- hexagonal ordered Hf<sub>0.125</sub>Zr<sub>0.875</sub> (No. 187): r2SCAN, quasi-harmonic to first order r²SCAN orientation-averaged coefficient of linear thermal expansion at 300 K 6.5 ppm/°C, r2SCAN average linear TEC in the range 300–1000 K 6.8 ppm/°C, r2SCAN Grüneisen parameter γ at 300 K 1.07, (∂P/∂T)_V at 300 K (r2SCAN) 1.88 MPa/K